At the PBEsol level, Ag2 Li2 Mo1 O4 (C2/m) shows a mean distance from the Ag site to its 5 nearest neighbours of 2.714 Å.